Computed values

## Ni₂RuCuAl₂ intermetallic (P4̄m2, no. 115)
PBE results
cell volume: 91.51 Å³
number of atoms in the cell: 6
volume per atom: 15.25 Å³